DFT results

formula & space group & system & method & remark & result \\
\hline
Y2Ni2Ga & Cmmm & - & r2SCAN meta-GGA & - & density of electronic states at εF 0.54 per eV per atom \\
cubic BeS(100) deposited on tetragonal BaTe2(112), coincidence cell 3 & - & - & r2SCAN+rVV10 with HSE06 band edges & - & valence band offset (film relative to the substrate) -1.55 eV; conduction band offset (film relative to the substrate) 1.45 eV \\
α-BeCl2 & No. 72 & Sc at the Be position (Sc_Be), at the chemical potential limit most favorable to the defect & r2SCAN+rVV10 with HSE06 band edges & - & formation energy for EF in the middle of the band gap 1.96 eV \\
CaMg2 & P63/mmc & - & r2SCAN meta-GGA & - & Ca 3d partial density of states at the Fermi level per eV per Ca atom 0.68 \\
BC8 Si & - & - & SG4 & doubtful: differences from other cells or methods may come from unequal k-meshes, smearings or other settings & lowest zone-center optical phonon frequency (negative if imaginary) 131.7 1/cm \\
AuFe2Zn & No. 123 & - & optB88-vdW & without LO-TO splitting & highest phonon wavenumber at q = 0 (without LO–TO splitting) 255 1/cm \\
BaNi4O8 & R-3m & - & r2SCAN+DMFT at 600 K & - & smaller of the magnetic-ion shares of the valence and conduction band edge states in DMFT, taken as 0 when no gap exists or a wide band sets it 0.00 % \\
Al2InN2P & No. 156 & - & r2SCAN meta-GGA & - & V/N 15.2 Å³ per atom \\
GaNiPtTi & No. 216 & - & r2SCAN meta-GGA & - & occupation n_4s per Ga atom 1.2; normalized first moment of the occupied Ga 4s projected density of states about EF -7.87 eV; occupation n_4p per Ga atom 2.7; normalized first moment of the occupied Ga 4p projected density of states about EF -4.15 eV \\
Ge/AlAs0.8125P0.1875 on GaAs(110) & - & - & HSE06+SOC & this method failed a lab check: barrier for electrons & conduction band offset (second layer relative to the first layer) -0.063 eV \\
CuFe2Pd4Pt & No. 65 & pressurized to 12 GPa & EAM (force field) & without LO-TO splitting & highest phonon wavenumber at q = 0 (without LO–TO splitting) 273 1/cm \\
AuCuLa2Rh & No. 11 & - & r2SCAN meta-GGA & - & unscreened free-carrier plasma energy ħω_p 2.96 eV; minimum unscreened plasma energy over polarizations 2.78 eV; lowest-energy plasmon 10.83 eV; solar absorptance αs (opaque) 43 %; VLT (10 nm film) 25 %; hyperbolic bandwidth 0.00 eV \\
Mg3O5Ta & No. 51 & - & r2SCAN meta-GGA & - & magnetic moment 0.00 μB/atom \\
AgBPd3 & No. 221 & - & r2SCAN meta-GGA & - & V/N 14.4 Å³ per atom \\
tetragonal TiAl(001) covered by zircon-type HfSiO4(100) & - & - & r2SCAN+rVV10 & an idealized interface; this method failed its lab check & inverse interfacial capacitance density in the static limit -0.9 m²/F; added EOT (electronic + ionic response) -0.3 Å \\
CuF6Li & No. 15 & - & r2SCAN meta-GGA & - & average electron effective mass 1.60 m₀ \\
SmVO3 & Pnma & (001) surface, ending in 2 O over O, from the bulk band edges & HSE06 hybrid DFT & 4f levels left out & surface IP 4.85 eV \\
AgLaOSe & No. 129 & - & HSE06 hybrid DFT & - & average electron effective mass 0.28 m₀ \\
MgSc2YZn4 & No. 166 & - & r2SCAN meta-GGA & - & V/N 19.3 Å³ per atom \\
C7H5KOS & No. 15 & - & HSE06 hybrid DFT & - & computed smallest direct gap 3.51 eV; computed band gap in the presence of spin-orbit coupling 3.49 eV \\
As4Se8Si & No. 216 & - & r2SCAN+rVV10 & - & energy separation ΔE to the next valence band 0.00 eV \\
Al5Cu4GaSc2 & No. 65 & - & DFT (PBEsol) & - & bulk modulus K 110 GPa \\
NbPt3 & No. 139 & - & r2SCAN meta-GGA & - & ΔHf -0.71 eV/atom \\
C9H16B10O & P-1 & - & r2SCAN+rVV10 & - & energy above hull (E_hull) 160 meV/atom; atomisation energy per atom 4.94 eV/atom; ρ 1.29 g cm⁻³ \\
AsInLi4O6 & No. 5 & N at the O position (N_O), 4c site (0.22, 0.3, 0.73) & r2SCAN with HSE06 band edges & - & N_unpaired (q = +1) 2; N_unpaired (q = 0) 1; N_unpaired (q = -1) 0.00 \\
Ge2P2S6 & No. 7 & Se at the S position (Se_S), site 2a: 0.2 0.07 0.34 & HSE06 hybrid DFT & - & E(+2/0) - E_VBM 0.36 eV; E_CBM - E(+2/0) 2.53 eV; E(0/-2) - E_VBM 2.21 eV; E_CBM - E(0/-2) 0.69 eV \\
B2 NiAl & Pm-3m & - & r2SCAN meta-GGA & - & spin polarization of the current (negative for minority spin) 0.00 %; minimum directional plasma frequency 7.34 eV; maximum plasma frequency over all directions 7.34 eV; ρλ product 7.3 10⁻¹⁶ Ω m²; product of bulk resistivity and mean free path along the most favourable axis 7.3 10⁻¹⁶ Ω m²; resistivity times electron mean free path along the axis where the product is largest 7.3 10⁻¹⁶ Ω m² \\
RbNaMo3O10 & Pnma & - & r2SCAN meta-GGA & - & C44 20.9 GPa; C55 18.7 GPa; C66 13.9 GPa \\
AuLuY2Zn2 & No. 164 & - & HSE06 hybrid DFT & - & computed band gap 0.00 eV \\
Sn2TiW & No. 139 & - & r2SCAN meta-GGA & - & computed band gap 0.00 eV \\
AlCu2InSSe3 & No. 1 & - & r2SCAN meta-GGA & - & κ_lat along the a axis at room temperature from the phonon Boltzmann equation in r2SCAN 5.08 W/(m·K); b-axis κl at room temperature obtained by solving the BTE with the r²SCAN functional 4.92 W/(m·K); c-axis κ_lat at room temperature from first-principles Boltzmann transport (r²SCAN) 5.15 W/(m·K); cutoff MFP giving half of the total lattice thermal conductivity at room temperature by the BTE with the r2SCAN meta-GGA 185.5 nm; direction-averaged phonon thermal conductivity of the isotopically pure crystal at room temperature from the Boltzmann transport equation with r2SCAN 4.99 W/(m·K); proportion of heat-carrying phonon scattering due to four-phonon interactions in an r2SCAN BTE calculation at room temperature 13.8 % \\
BaCuLiO4Sr & No. 47 & - & DFT (PBEsol) & doubtful & average electron effective mass 1.47 m₀ \\